Crystal & Space group & Method & Result \\
\hline
Cu$_{2}$Ba$_{3}$P$_{4}$ & C2/m & DFT (r2SCAN) & ε$_{2}$^inter(0.5 eV) 29; ε$_{2}$^inter(0.75 eV) 15; ε$_{2}$^inter(1 eV) 7.3; ε$_{2}$^inter(1.25 eV) 8.7; ε$_{2}$^inter(1.5 eV) 8.1; ε$_{2}$^inter(2 eV) 8.6 \\
HfAu5 & Cmmm & DFT (r2SCAN) & ε$_{2}$^inter(0.5 eV) 65; ε$_{2}$^inter(0.75 eV) 43; ε$_{2}$^inter(1 eV) 27; ε$_{2}$^inter(1.25 eV) 19; ε$_{2}$^inter(1.5 eV) 17; ε$_{2}$^inter(2 eV) 13 \\
Ga$_{4}$Cu$_{3}$RuY$_{2}$ & P-4m2 & DFT (r2SCAN) & ε$_{2}$^inter(0.5 eV) 79; ε$_{2}$^inter(0.75 eV) 75; ε$_{2}$^inter(1 eV) 42; ε$_{2}$^inter(1.25 eV) 30; ε$_{2}$^inter(1.5 eV) 23; ε$_{2}$^inter(2 eV) 14 \\
Cu4Ag3Au2 & C2/m & DFT (r2SCAN) & ε$_{2}$^inter(3 eV) 6.0; ε$_{2}$^inter(5 eV) 4.6 \\
Ga$_{2}$Ta$_{5}$Ge & I4/mcm & DFT (r2SCAN) & ε$_{2}$^inter(3 eV) 15; ε$_{2}$^inter(5 eV) 13 \\
BiBa$_{2}$O$_{4}$ & I4/mmm & DFT (r2SCAN) & ε$_{2}$^inter(0.5 eV) 0.00; ε$_{2}$^inter(0.75 eV) 0.00; ε$_{2}$^inter(1 eV) 0.00; ε$_{2}$^inter(1.25 eV) 0.00; ε$_{2}$^inter(1.5 eV) 0.00; ε$_{2}$^inter(2 eV) 0.00 \\
Na15Sn4 & I-43d & DFT (r2SCAN) & ε$_{2}$^inter(0.5 eV) 12; ε$_{2}$^inter(0.75 eV) 5.8; ε$_{2}$^inter(1 eV) 12; ε$_{2}$^inter(1.25 eV) 18; ε$_{2}$^inter(1.5 eV) 24; ε$_{2}$^inter(2 eV) 16 \\
Pt$_{2}$IrMg$_{3}$Y$_{3}$ & P-62m & DFT (r2SCAN) & ε$_{2}$^inter(0.5 eV) 75; ε$_{2}$^inter(0.75 eV) 46; ε$_{2}$^inter(1 eV) 42; ε$_{2}$^inter(1.25 eV) 26; ε$_{2}$^inter(1.5 eV) 21; ε$_{2}$^inter(2 eV) 16 \\
BiAu$_{2}$CaSb & P2$_{1}$/m & r²SCAN+rVV10 & ε$_{2}$^inter(3 eV) 16; ε$_{2}$^inter(5 eV) 6.0 \\
Pt$_{2}$MgBaSi$_{2}$ & P-3m1 & DFT (r2SCAN) & ε$_{2}$^inter(0.5 eV) 18; ε$_{2}$^inter(0.75 eV) 22; ε$_{2}$^inter(1 eV) 19; ε$_{2}$^inter(1.25 eV) 14; ε$_{2}$^inter(1.5 eV) 12; ε$_{2}$^inter(2 eV) 7.3 \\
Rh$_{2}$Mg$_{2}$As & P4/mbm & DFT (r2SCAN) & ε$_{2}$^inter(0.5 eV) 41; ε$_{2}$^inter(0.75 eV) 29; ε$_{2}$^inter(1 eV) 23; ε$_{2}$^inter(1.25 eV) 13; ε$_{2}$^inter(1.5 eV) 11; ε$_{2}$^inter(2 eV) 18 \\
Nb$_{2}$ScSi$_{2}$ & P4/mbm & DFT (r2SCAN) & ε$_{2}$^inter(0.5 eV) 38; ε$_{2}$^inter(0.75 eV) 14; ε$_{2}$^inter(1 eV) 14; ε$_{2}$^inter(1.25 eV) 19; ε$_{2}$^inter(1.5 eV) 23; ε$_{2}$^inter(2 eV) 23 \\
La$_{5}$As$_{4}$Se & Immm & r²SCAN+rVV10 & ε$_{2}$^inter(3 eV) 7.4; ε$_{2}$^inter(5 eV) 7.3 \\
Co$_{2}$CeSi$_{2}$ & I4/mmm & DFT (r2SCAN) & ε$_{2}$^inter(3 eV) 8.8; ε$_{2}$^inter(5 eV) 7.9 \\
AlAg & R-3m & DFT (r2SCAN) & ε$_{2}$^inter(3 eV) 9.2; ε$_{2}$^inter(5 eV) 2.5 \\
GdFe2Si2 & I4/mmm & DFT (r2SCAN) & ε$_{2}$^inter(0.5 eV) 31; ε$_{2}$^inter(0.75 eV) 33; ε$_{2}$^inter(1 eV) 23; ε$_{2}$^inter(1.25 eV) 19; ε$_{2}$^inter(1.5 eV) 18; ε$_{2}$^inter(2 eV) 16 \\
SrCaRh2Zn & Imm2 & DFT (r2SCAN) & ε$_{2}$^inter(0.5 eV) 45; ε$_{2}$^inter(0.75 eV) 26; ε$_{2}$^inter(1 eV) 18; ε$_{2}$^inter(1.25 eV) 23; ε$_{2}$^inter(1.5 eV) 16; ε$_{2}$^inter(2 eV) 13 \\
Al$_{3}$GaPt$_{4}$Sr$_{2}$ & P-4m2 & DFT (r2SCAN) & ε$_{2}$^inter(3 eV) 5.8; ε$_{2}$^inter(5 eV) 4.6 \\
GaBa$_{2}$Ge$_{3}$ & Fmmm & DFT (r2SCAN) & ε$_{2}$^inter(3 eV) 11; ε$_{2}$^inter(5 eV) 6.4 \\
Cu$_{2}$Pt$_{3}$Ti$_{2}$ & C2/m & DFT (r2SCAN) & ε$_{2}$^inter(0.5 eV) 34; ε$_{2}$^inter(0.75 eV) 32; ε$_{2}$^inter(1 eV) 33; ε$_{2}$^inter(1.25 eV) 31; ε$_{2}$^inter(1.5 eV) 25; ε$_{2}$^inter(2 eV) 22 \\
HfRuSi2 & Immm & DFT (r2SCAN) & ε$_{2}$^inter(0.5 eV) 70; ε$_{2}$^inter(0.75 eV) 44; ε$_{2}$^inter(1 eV) 35; ε$_{2}$^inter(1.25 eV) 24; ε$_{2}$^inter(1.5 eV) 19; ε$_{2}$^inter(2 eV) 16 \\
Zn$_{3}$Y$_{2}$Ca$_{2}$ & R-3m & DFT (r2SCAN) & ε$_{2}$^inter(0.5 eV) 102; ε$_{2}$^inter(0.75 eV) 42; ε$_{2}$^inter(1 eV) 25; ε$_{2}$^inter(1.25 eV) 21; ε$_{2}$^inter(1.5 eV) 14; ε$_{2}$^inter(2 eV) 9.1 \\
YAu4Si2 & Cmmm & DFT (r2SCAN) & ε$_{2}$^inter(0.5 eV) 49; ε$_{2}$^inter(0.75 eV) 43; ε$_{2}$^inter(1 eV) 32; ε$_{2}$^inter(1.25 eV) 26; ε$_{2}$^inter(1.5 eV) 18; ε$_{2}$^inter(2 eV) 16 \\
IrRh$_{4}$Cr & Cmmm & DFT (r2SCAN) & ε$_{2}$^inter(0.5 eV) 137; ε$_{2}$^inter(0.75 eV) 83; ε$_{2}$^inter(1 eV) 63; ε$_{2}$^inter(1.25 eV) 56; ε$_{2}$^inter(1.5 eV) 54; ε$_{2}$^inter(2 eV) 40 \\